DFT results

crystal  space group  functional  result
ZnHgS2  Cm, no. 8  DFT (r2SCAN)  unit-cell volume (24 atoms) 541.7 Å³
Li4Nb4SO7  Cm, no. 8  DFT-PBEsol  unit-cell volume 328.0 Å³; number of formula units Z 2; volume per atom 10.25 Å³
CuC2NH2Br  P-1, no. 2  r2SCAN+D3(BJ)  unit-cell volume 185.9 Å³; number of formula units Z 2
MnNi5P  P4/mmm  DFT-PBEsol  unit-cell volume 77.96 Å³; number of atoms in the cell 7
full-Heusler DyPd2Pb  -  DFT (r2SCAN)  unit-cell volume 320.9 Å³; number of formula units Z 4
W2GaC  R3m, no. 160  DFT-PBEsol  unit-cell volume (hexagonal axes) 155.4 Å³; number of formula units Z 3
Sc5HfAg4  P4/mmm  DFT (r2SCAN)  unit-cell volume 205.7 Å³; number of atoms in the cell 10
Ho2Cu3AgSi4  P-4m2, no. 115  DFT (r2SCAN)  unit-cell volume (Z = 1) 160.9 Å³